Computed values

Within r²SCAN + SOC, p-type carriers in ordered Sr0.8Ca0.2O [I4/m] is found to have a maximum power factor divided by relaxation time at 300 K of 41 ×10¹⁰ W/(m K² s), a maximum power factor divided by relaxation time at 600 K of 82 ×10¹⁰ W/(m K² s) and a maximum power factor divided by relaxation time at 900 K of 96 ×10¹⁰ W/(m K² s).
Within r²SCAN + SOC, n-type carriers in CaPdBN [P4/nmm] (remark: The undoped crystal's own electrons and holes change the coefficient by 10 μV/K or more up to 10²⁰ per cm³ at 300 K, up to 10²¹ at 600 K and up to 10²¹ at 900 K, and the second set's often at heavier doping and lower temperature too. Those values hang on the overlap, and on giving electrons and holes the same relaxation time. r2SCAN can close a real gap. HSE06 gives these bands no gap) is found to have a maximum power factor divided by relaxation time at 300 K of 19 ×10¹⁰ W/(m K² s), a maximum power factor divided by relaxation time at 600 K of 45 ×10¹⁰ W/(m K² s) and a maximum power factor divided by relaxation time at 900 K of 50 ×10¹⁰ W/(m K² s).
P-type carriers in Ca3Ga2O6 [I4/mmm] was studied in r²SCAN + SOC, where its maximum PF/τ at 600 K with a Seebeck coefficient of at least 100 μV/K in magnitude equals 16 ×10¹⁰ W/(m K² s).
N-type carriers in anti-Ruddlesden-Popper Ca4Sb2O was studied in r²SCAN + SOC, where its maximum PF/τ at 600 K with a Seebeck coefficient of at least 100 μV/K in magnitude equals 7.5 ×10¹⁰ W/(m K² s) and its maximum PF/τ at 900 K with a Seebeck coefficient of at least 100 μV/K in magnitude equals 16 ×10¹⁰ W/(m K² s).
Within HSE06 + SOC, n-type carriers in CsBO2 (cesium metaborate) [R-3c] is found to have a maximum power factor divided by relaxation time at 300 K of 3.0 ×10¹⁰ W/(m K² s), a maximum power factor divided by relaxation time at 600 K of 8.3 ×10¹⁰ W/(m K² s) and a maximum power factor divided by relaxation time at 900 K of 15 ×10¹⁰ W/(m K² s).
N-type carriers in TlPd3O4 [Fm-3m] was studied in HSE06 + SOC, where its maximum power factor divided by relaxation time at 300 K equals 3.1 ×10¹⁰ W/(m K² s), its maximum power factor divided by relaxation time at 600 K equals 8.4 ×10¹⁰ W/(m K² s) and its maximum power factor divided by relaxation time at 900 K equals 14 ×10¹⁰ W/(m K² s).
Within r²SCAN + SOC, n-type carriers in MnAlSi [Pnma] (remark: The undoped crystal's own electrons and holes change the coefficient by 10 μV/K or more up to 10¹⁸ per cm³ at 600 K and up to 10¹⁹ at 900 K, and the second set's often at heavier doping and lower temperature too. Those values hang on the gap, and on giving electrons and holes the same relaxation time) is found to have a maximum power factor divided by relaxation time at 300 K of 32 ×10¹⁰ W/(m K² s), a maximum power factor divided by relaxation time at 600 K of 68 ×10¹⁰ W/(m K² s) and a maximum power factor divided by relaxation time at 900 K of 86 ×10¹⁰ W/(m K² s).
Within HSE06 + SOC, p-type carriers in BaAu2Te2 [I41/amd] is found to have a maximum power factor divided by relaxation time at 300 K of 7.5 ×10¹⁰ W/(m K² s), a maximum power factor divided by relaxation time at 600 K of 21 ×10¹⁰ W/(m K² s) and a maximum power factor divided by relaxation time at 900 K of 33 ×10¹⁰ W/(m K² s).
N-type carriers in Ba2Cu2TeSF2 [P4mm] was studied in r²SCAN + SOC, where its maximum power factor divided by relaxation time at 300 K equals 6.6 ×10¹⁰ W/(m K² s), its maximum power factor divided by relaxation time at 600 K equals 21 ×10¹⁰ W/(m K² s) and its maximum power factor divided by relaxation time at 900 K equals 38 ×10¹⁰ W/(m K² s).
Within r²SCAN + SOC, electrons in Mg2Si2As3P [C2] is found to have a maximum PF/τ at 300 K with a Seebeck coefficient of at least 100 μV/K in magnitude of 2.5 ×10¹⁰ W/(m K² s), a maximum PF/τ at 600 K with a Seebeck coefficient of at least 100 μV/K in magnitude of 17 ×10¹⁰ W/(m K² s) and a maximum PF/τ at 900 K with a Seebeck coefficient of at least 100 μV/K in magnitude of 41 ×10¹⁰ W/(m K² s).
P-type carriers in HP2-silicon disulfide was studied in r²SCAN + SOC, where its maximum power factor divided by relaxation time at 600 K equals 9.1 ×10¹⁰ W/(m K² s) and its maximum power factor divided by relaxation time at 900 K equals 11 ×10¹⁰ W/(m K² s).
N-type carriers in Mg4P6ON12 [I-43m] was studied in r²SCAN + SOC, where its maximum power factor divided by relaxation time at 300 K equals 3.0 ×10¹⁰ W/(m K² s), its maximum power factor divided by relaxation time at 600 K equals 7.6 ×10¹⁰ W/(m K² s) and its maximum power factor divided by relaxation time at 900 K equals 12 ×10¹⁰ W/(m K² s).
Within HSE06 + SOC, n-type carriers in TaAs2 (tantalum diarsenide) [C2/m] is found to have a maximum power factor divided by relaxation time at 300 K of 9.1 ×10¹⁰ W/(m K² s), a maximum power factor divided by relaxation time at 600 K of 28 ×10¹⁰ W/(m K² s) and a maximum power factor divided by relaxation time at 900 K of 45 ×10¹⁰ W/(m K² s).
Within r²SCAN + SOC, p-type carriers in Y2MgTe4 [C2/m] (remark: The undoped crystal's own electrons and holes change the coefficient by 10 μV/K or more up to 10¹⁸ per cm³ at 900 K, and the second set's often at heavier doping and lower temperature too. Those values hang on the gap, and on giving electrons and holes the same relaxation time. r2SCAN usually makes a gap too narrow. HSE06 gives these bands a gap of 1.25 eV) is found to have a maximum PF/τ at 300 K with a Seebeck coefficient of at least 100 μV/K in magnitude of 5.7 ×10¹⁰ W/(m K² s).
Within HSE06 + SOC, p-type carriers in BaAgAuSe2 [Cmme] is found to have a maximum power factor divided by relaxation time at 300 K of 3.3 ×10¹⁰ W/(m K² s), a maximum power factor divided by relaxation time at 600 K of 8.7 ×10¹⁰ W/(m K² s) and a maximum power factor divided by relaxation time at 900 K of 15 ×10¹⁰ W/(m K² s).
Within r²SCAN + SOC, n-type carriers in ZnInGaTeSe3 [P1] is found to have a maximum power factor divided by relaxation time at 300 K of 2.2 ×10¹⁰ W/(m K² s), a maximum power factor divided by relaxation time at 600 K of 8.9 ×10¹⁰ W/(m K² s) and a maximum power factor divided by relaxation time at 900 K of 20 ×10¹⁰ W/(m K² s).
Electrons in InMoO4F [C2/m] was studied in r²SCAN + SOC, where its maximum power factor divided by relaxation time at 300 K equals 11 ×10¹⁰ W/(m K² s), its maximum power factor divided by relaxation time at 600 K equals 18 ×10¹⁰ W/(m K² s) and its maximum power factor divided by relaxation time at 900 K equals 20 ×10¹⁰ W/(m K² s).
P-type carriers in CdO (cadmium oxide) [P3m1] was studied in r²SCAN + SOC (remark: The undoped crystal's own electrons and holes change the coefficient by 10 μV/K or more up to 10¹⁹ per cm³ at 300 K, up to 10²⁰ at 600 K and up to 10²⁰ at 900 K, and the second set's often at heavier doping and lower temperature too. Those values, of which some even have their sign reversed, hang on the gap, and on giving electrons and holes the same relaxation time. r2SCAN usually makes a gap too narrow), where its maximum power factor divided by relaxation time at 300 K equals 8.6 ×10¹⁰ W/(m K² s), its maximum power factor divided by relaxation time at 600 K equals 26 ×10¹⁰ W/(m K² s) and its maximum power factor divided by relaxation time at 900 K equals 41 ×10¹⁰ W/(m K² s).
Within HSE06 + SOC, p-type carriers in calciotantite (CaTa4O11) is found to have a maximum power factor divided by relaxation time at 300 K of 6.4 ×10¹⁰ W/(m K² s), a maximum power factor divided by relaxation time at 600 K of 15 ×10¹⁰ W/(m K² s) and a maximum power factor divided by relaxation time at 900 K of 19 ×10¹⁰ W/(m K² s).
Holes in Ho2Be2SiO7 [P-421m] was studied in r²SCAN + SOC (remark: The holes are so heavy that they may hop rather than move in bands, which the calculation assumes), where its maximum power factor divided by relaxation time at 300 K equals 12 ×10¹⁰ W/(m K² s), its maximum power factor divided by relaxation time at 600 K equals 14 ×10¹⁰ W/(m K² s) and its maximum power factor divided by relaxation time at 900 K equals 14 ×10¹⁰ W/(m K² s).
P-type carriers in C6H4CuN5 [P-1] was studied in r²SCAN + SOC (remark: The holes are so heavy that they may hop rather than move in bands, which the calculation assumes), where its maximum power factor divided by relaxation time at 300 K equals 5.0 ×10¹⁰ W/(m K² s), its maximum power factor divided by relaxation time at 600 K equals 5.0 ×10¹⁰ W/(m K² s) and its maximum power factor divided by relaxation time at 900 K equals 4.4 ×10¹⁰ W/(m K² s).
N-type carriers in chalcopyrite silver indium selenide [I-42d] was studied in r²SCAN + SOC (remark: The undoped crystal's own electrons and holes change the coefficient by 10 μV/K or more up to 10¹⁸ per cm³ at 600 K and up to 10¹⁸ at 900 K, and the second set's often at heavier doping and lower temperature too. Those values hang on the gap, and on giving electrons and holes the same relaxation time. r2SCAN usually makes a gap too narrow. HSE06 gives these bands a gap of 0.90 eV), where its maximum power factor divided by relaxation time at 300 K equals 0.95 ×10¹⁰ W/(m K² s), its maximum power factor divided by relaxation time at 600 K equals 2.7 ×10¹⁰ W/(m K² s) and its maximum power factor divided by relaxation time at 900 K equals 5.0 ×10¹⁰ W/(m K² s).
Within HSE06 + SOC, n-type carriers in NaHg2O2I [P6222] is found to have a maximum power factor divided by relaxation time at 300 K of 3.0 ×10¹⁰ W/(m K² s), a maximum power factor divided by relaxation time at 600 K of 8.5 ×10¹⁰ W/(m K² s) and a maximum power factor divided by relaxation time at 900 K of 15 ×10¹⁰ W/(m K² s).
Within HSE06 + SOC, n-type carriers in MgCd2O3 [Cc] is found to have a maximum power factor divided by relaxation time at 300 K of 2.1 ×10¹⁰ W/(m K² s), a maximum power factor divided by relaxation time at 600 K of 5.8 ×10¹⁰ W/(m K² s) and a maximum power factor divided by relaxation time at 900 K of 10 ×10¹⁰ W/(m K² s).